According to r2SCAN, half-Heusler MgNiBi (space group #216) has a magnetic moment per formula unit of 0.00 μB. According to r2SCAN, HfFeGa2 (space group Cmcm) (remark: another spin order may be lower) has a magnetic moment per formula unit of 1.75 μB. At the r2SCAN level, Na2ZnNiO4 (space group P2/m) (remark: the magnetic order is undecided) shows a magnetic moment per formula unit of 0.04 μB. At the r2SCAN level, Ca5Zr3Ge6SiTeO28 (space group #6) shows a magnetic moment per formula unit of 0.00 μB.